[r²SCAN] Cu3Al2(SeO3)6 (P21/c): formation energy relative to the convex hull = 0.0 meV/atom, cohesion energy = 4.17 eV/atom, calculated density = 4.51 g/cc
[r2SCAN+rVV10] amorphous Ge25Ga11Si5Se59 (remark: a learned potential made the glass): mass density (ρ) = 4.475 g/cc, Young's modulus = 25.9 GPa, CN_avg = 2.90, average distance between bonded atoms = 2.427 angstrom, formation energy per atom (E_form) = -0.318 eV/atom
[r2SCAN+rVV10 shifted to the HSE06 gap] Zn(HSeO3)2·4H2O (C2/c): refractive index for 589 nm light polarised parallel to the b-axis = 1.59, refractive index at 589 nm for light polarized at 21° to a = 1.63, refractive index (589 nm, 16° from c) = 1.67
[r²SCAN] YMnSi (Pnma): largest local moment = 3.65 μ_B, volume magnetization μ0M = 0.00 T, unsigned degree of spin polarisation at EF = 0.00 %, E(lowest non-FM order) − E(FM) = -119 meV per magnetic atom
[r²SCAN] monoclinic barium carbonate (P21/m): effective hole mass parallel to b = 2.1 m_0, hole effective mass along a direction 5° from [10−1] = 2.3 m_0, hole effective mass along a direction 20° from [101] = 11 m_0
[r²SCAN] Eu2MnH6 (Fm-3m): europium electric field gradient (Vzz) = 4.12 ×10²¹ V/m², (Vxx − Vyy)/Vzz at the Eu site = 0.00, Eu quadrupolar coupling constant CQ (absolute value) = 90.0 MHz, highest Eu NQR frequency = 27.0 MHz, manganese electric field gradient (Vzz) = 5.70 ×10²¹ V/m², (Vxx − Vyy)/Vzz at the Mn site = 0.00
[r²SCAN] Na3NbSe4 (I-43m), (001) face, slab thickness = 11.0 Å: surface energy γ = 0.2 J m⁻²
[HSE06+SOC] SnSb2Te4 (R-3m), valence-band holes: thermopower S with 1e+18 carriers/cm³ at 900 K = 99 uV/K, thermopower S with 1e+19 carriers/cm³ at 900 K = 202 uV/K, thermopower S with 1e+20 carriers/cm³ at 900 K = 235 uV/K, thermopower S with 1e+21 carriers/cm³ at 900 K = 89 uV/K
[r²SCAN] Ba3Au4Zn7 (C2/m): bulk modulus K = 45 GPa
[r2SCAN+U] Ra2CdNpO6 (Fm-3m): formation energy relative to the convex hull = 0.0 meV/atom, calculated density = 9.06 g/cc
[r2SCAN with HSE06 band edges] Cu on Ge(001): n-type barrier height = 0.563 eV, p-type barrier height = 0.0892 eV; vs experiment: Cu on Ge: Schottky barrier for electrons = 0.52 eV (300 K, n-type)
[r2SCAN+rVV10] HgAsP (Cm): average atomic basin volume of mercury from Bader analysis = 25.1 Å^3, average atomic basin volume of arsenic from Bader analysis = 21.9 Å^3, average atomic basin volume of phosphorus from Bader analysis = 21.4 Å^3
[r2SCAN+rVV10] BTe (R-3m): dE_g/dP = -234 meV/GPa, theoretical change in band gap per unit volumetric strain = 6.38 eV, theoretical aV (lowest direct gap) = 3.54 eV, bulk modulus = 27.2 GPa
[r²SCAN] Mg3HfRh4 (P4/mmm), (101) face, outermost layer 2 Mg, subsurface 2 Rh: work function φ = 3.6 eV
[r2SCAN+rVV10] tetragonal CuGaSe2(110) covered by trigonal BaMg2Sb2(0001): work of interfacial separation = 0.688 J m⁻², smallest cross-interface atomic separation = 2.50 angstrom, interface dipole barrier = -1.32 eV
[r2SCAN+rVV10] BaSr3Ir (Cmcm): bare conduction-electron plasma energy Ep = 2.42 eV, minimum unscreened plasma energy over polarizations = 2.10 eV, position of the lowest plasmon resonance = 5.23 eV, plasmonic quality factor −ε1/ε2 at 633 nm = 0.21, solar absorptivity of the opaque material = 49 %, visible light transmittance of a 10 nm film = 44 %
[r²SCAN] Ca5Ga5Sn (P-6m2): reflectivity at 450 nm = 60 %, reflectivity at 550 nm = 55 %, reflectivity at 633 nm = 58 %, reflectivity at 650 nm = 58 %
[r²SCAN] Ca8PdAg2 (Cm): palladium electric field gradient (Vzz) = -1.50 ×10²¹ V/m², (Vxx − Vyy)/Vzz at the Pd site = 0.00, Pd quadrupolar coupling constant CQ (absolute value) = 24.0 MHz, highest Pd NQR frequency = 7.19 MHz, silver electric field gradient (Vzz) = -6.34 ×10²¹ V/m², (Vxx − Vyy)/Vzz at the Ag site = 0.72
[r²SCAN] PbHoCuSe3 (Pnma): bulk modulus K = 53 GPa
[revTPSS] MnGeAs2 (I-42d): lattice parameter along the a axis = 5.786 angstrom, lattice constant c = 10.980 angstrom
[r²SCAN] MgAu2Zn2 (I4/mmm): reflectivity at 450 nm = 71 %, reflectivity at 550 nm = 78 %, reflectivity at 633 nm = 80 %, reflectivity at 650 nm = 80 %
[r²SCAN] Cu3Au2Ga2 (C2/m): ε1 at 633 nm = -15, ε″(633 nm) = 16
[r2SCAN with HSE06 band edges] Ba3Al(BO3)3 (R-3), Nd on Ba's site: number of unpaired electrons outside 4f shells in charge state +1 = 0.00, number of unpaired electrons outside 4f shells in charge state 0 = 1, number of unpaired electrons outside 4f shells in charge state -1 = 0.00
[r²SCAN] BaZn2Ga2 (I4/mmm): NN Zn–Ga separation = 2.64 angstrom, NN Ba–Zn separation = 3.43 angstrom
[PBEsol] MnCo7 (Im-3m) (remark: without LO-TO splitting): highest phonon wavenumber at q = 0 (without LO–TO splitting) = 313 cm⁻¹
[r2SCAN+rVV10] Cs2CeCl8 (C2/m): number of electrons in occupied 5p states per Cs atom = 6.0, occupied Cs 5p band center relative to the valence band maximum = -5.98 eV, number of electrons in occupied 5d states per Ce atom = 2.0, number of electrons in occupied 4f states per Ce atom = 1.0, occupied Ce 4f band center relative to the valence band maximum = -0.75 eV, number of electrons in occupied 3p states per Cl atom = 5.4
[r2SCAN+SOC] SnB2O3F2 (P31m), electron carriers: thermopower S with 1e+18 carriers/cm³ at 600 K = -712 uV/K, thermopower S with 1e+19 carriers/cm³ at 600 K = -514 uV/K, thermopower S with 1e+20 carriers/cm³ at 600 K = -318 uV/K, thermopower S with 1e+21 carriers/cm³ at 600 K = -140 uV/K
[r²SCAN] Cu2Cd Laves phase (P63/mmc): number of electrons in occupied 3d states per Cu atom = 9.8, copper 3d band centre (filled states only, Fermi level at zero) = -2.99 eV, number of electrons in occupied 4d states per Cd atom = 10, cadmium 4d band centre (filled states only, Fermi level at zero) = -9.29 eV
[r²SCAN] MgGaRhO4 (P4122), for T = 300 K: median heat-carrier MFP = 220 nm, median speed of heat-carrying phonons = 3.9 km/s, median phonon scattering time for heat-carrying modes = 47 ps
[r2SCAN+rVV10] Hg3Bi4Sb2 (P-1): mean atomic volume = 31 Å³ per atom
[r2SCAN+rVV10] Ba2RuZnN (P4/mmm): width of the hyperbolic region = 0.00 eV, average imaginary part of the interband relative permittivity (800–2500 nm) = 21
[r²SCAN] BaAgInSn2 (I-4m2): DOS at the Fermi level (SOC included) = 0.20 per eV per atom